Simulation summary

With r²SCAN with HSE06 band edges, we obtain for the O_i defect in beta-HfMo2O8 (space group C2/c) a number of unpaired electrons in the +2 charge state of 2, a number of unpaired electrons in the 0 charge state of 0.00 and a number of unpaired electrons in the -2 charge state of 0.00.
With r²SCAN with HSE06 band edges, we obtain for the V_Se defect in stannite CuZn2GaSe4 (space group I-42m) a number of unpaired electrons in the +2 charge state of 0.00, a number of unpaired electrons in the 0 charge state of 0.00, a number of unpaired electrons in the -1 charge state of 1 and a number of unpaired electrons in the -2 charge state of 0.00.
With r²SCAN with HSE06 band edges, we obtain for the V_O defect in ordered Hf0.875Zr0.125O2 (space group P1) (site 1a at 0.19 0.55 0.4) (remark: further charges may be stable) a number of unpaired electrons in the +2 charge state of 0.00, a number of unpaired electrons in the +1 charge state of 1 and a number of unpaired electrons in the 0 charge state of 0.00.
With r²SCAN with HSE06 band edges, we obtain for the Al_Mg defect in MgSiP2 (space group Pna21) a number of unpaired electrons in the +1 charge state of 0.00 and a number of unpaired electrons in the 0 charge state of 1.
Calculations on the Sb_Ge defect in Y3CuGeS7 (space group P63) with r²SCAN with HSE06 band edges yield a number of unpaired electrons in the +1 charge state of 0.00, a number of unpaired electrons in the 0 charge state of 1 and a number of unpaired electrons in the -1 charge state of 0.00.
With r²SCAN with HSE06 band edges, we obtain for O on P's site in HgP2 (space group P43212) (site 8b at 0.02 0.02 0.63) a number of unpaired electrons in the +1 charge state of 0.00, a number of unpaired electrons in the 0 charge state of 1 and a number of unpaired electrons in the -1 charge state of 0.00.
With r²SCAN+rVV10 with HSE06 band edges, we obtain for the O_Se defect in InSe3 (space group P1) (site 1a at 0.56 0.9 0.86) (remark: further charges may be stable) a number of unpaired electrons in the +1 charge state of 1, a number of unpaired electrons in the 0 charge state of 0.00 and a number of unpaired electrons in the -2 charge state of 0.00.
With r²SCAN with HSE06 band edges, we obtain for interstitial Zn in α-BaZn2As2 (space group Pnma) (remark: further charges may be stable) a number of unpaired electrons in the +2 charge state of 0.00 and a number of unpaired electrons in the +1 charge state of 1.
Calculations on the Zn_In defect in rh-In2O3 with r²SCAN with HSE06 band edges yield a number of unpaired electrons in the 0 charge state of 1 and a number of unpaired electrons in the -1 charge state of 0.00.
With r²SCAN with HSE06 band edges, we obtain for the Vac_O defect in Mg3V2O8 (space group R-3m) (site 18h at 0.15 0.85 0.58) (remark: further charges may be stable) a number of unpaired electrons in the +2 charge state of 0.00 and a number of unpaired electrons in the +1 charge state of 1.
With r²SCAN with HSE06 band edges, we obtain for a vanadium-on-Sc substitution in ScNbO4 (space group Pnc2) a number of unpaired electrons in the +2 charge state of 0.00, a number of unpaired electrons in the +1 charge state of 1, a number of unpaired electrons in the 0 charge state of 2 and a number of unpaired electrons in the -1 charge state of 3.
Calculations on Mn incorporated on the Y sublattice in SrY2O4 (space group Cmcm) with r²SCAN with HSE06 band edges (remark: further charges may be stable) yield a number of unpaired electrons in the +2 charge state of 2, a number of unpaired electrons in the +1 charge state of 3, a number of unpaired electrons in the 0 charge state of 4 and a number of unpaired electrons in the -1 charge state of 5.
With r²SCAN with HSE06 band edges, we obtain for the Cl_O defect in Mg3Al14O24 (space group Cm) (site 2a at 0.27 0 0.63) (remark: further charges may be stable) a number of unpaired electrons in the +1 charge state of 0.00 and a number of unpaired electrons in the 0 charge state of 1.
Calculations on the Ge_i defect in chalcopyrite ZnGeP2 (space group I-42d) with r²SCAN with HSE06 band edges yield a number of unpaired electrons in the +2 charge state of 0.00, a number of unpaired electrons in the 0 charge state of 0.00, a number of unpaired electrons in the -1 charge state of 1 and a number of unpaired electrons in the -2 charge state of 0.00.
Calculations on the Mg_Cu defect in emplectite (BiCuS2) with r²SCAN+rVV10 with HSE06 band edges (remark: further charges may be stable) yield a number of unpaired electrons in the +1 charge state of 0.00 and a number of unpaired electrons in the 0 charge state of 1.
Calculations on the N_O defect in H-type La2Si2O7 (site 2i at 0.3 0.9 0.98) with r²SCAN with HSE06 band edges yield a number of unpaired electrons in the +3 charge state of 0.00, a number of unpaired electrons in the +2 charge state of 1, a number of unpaired electrons in the +1 charge state of 0.00, a number of unpaired electrons in the 0 charge state of 1 and a number of unpaired electrons in the -1 charge state of 0.00.
With r²SCAN with HSE06 band edges, we obtain for Ti on Ta's site in Ta2Pd3Se8 (space group Pbam) a number of unpaired electrons in the 0 charge state of 1 and a number of unpaired electrons in the -1 charge state of 0.00.
Calculations on the Al_i defect in InAlO3 (space group P63/mmc) with r²SCAN with HSE06 band edges (remark: further charges may be stable) yield a number of unpaired electrons in the +3 charge state of 0.00, a number of unpaired electrons in the +2 charge state of 1 and a number of unpaired electrons in the +1 charge state of 0.00.
With r²SCAN+rVV10 with HSE06 band edges, we obtain for the Ni_Al defect in AgHg2AlTe4 (space group I-42m) a number of unpaired electrons in the +1 charge state of 0.00, a number of unpaired electrons in the 0 charge state of 3 and a number of unpaired electrons in the -1 charge state of 2.
With r²SCAN+rVV10 with HSE06 band edges, we obtain for the Li_Sr defect in SrIn2Se4 (space group Fddd) (site 16f at 0.12 0.37 0.12) (remark: further charges may be stable) a number of unpaired electrons in the 0 charge state of 1 and a number of unpaired electrons in the -1 charge state of 0.00.
With r²SCAN with HSE06 band edges, we obtain for the W_Ta defect in Bi4Ta2O11 (space group P-1) (site 2i at 0.41 0.2 0.69) (remark: further charges may be stable) a number of unpaired electrons in the +1 charge state of 0.00, a number of unpaired electrons in the 0 charge state of 1 and a number of unpaired electrons in the -1 charge state of 2.
With r²SCAN with HSE06 band edges, we obtain for the Li_Zn defect in AgZn2AlSe4 (space group I-42m) (remark: further charges may be stable) a number of unpaired electrons in the 0 charge state of 1 and a number of unpaired electrons in the -1 charge state of 0.00.
Calculations on the Nb_Hf defect in SrHfO3 (space group Pnma) with r²SCAN with HSE06 band edges (remark: further charges may be stable) yield a number of unpaired electrons in the +1 charge state of 0.00, a number of unpaired electrons in the 0 charge state of 1, a number of unpaired electrons in the -1 charge state of 2 and a number of unpaired electrons in the -2 charge state of 3.
Calculations on the N_Te defect in chalcopyrite LiAlTe2 with r²SCAN+rVV10 with HSE06 band edges (remark: further charges may be stable) yield a number of unpaired electrons in the 0 charge state of 1 and a number of unpaired electrons in the -1 charge state of 0.00.
Calculations on the In_Cd defect in Cu2CdSiTeSe3 (space group Cm) with r²SCAN with HSE06 band edges yield a number of unpaired electrons in the +1 charge state of 0.00, a number of unpaired electrons in the 0 charge state of 1 and a number of unpaired electrons in the -1 charge state of 0.00.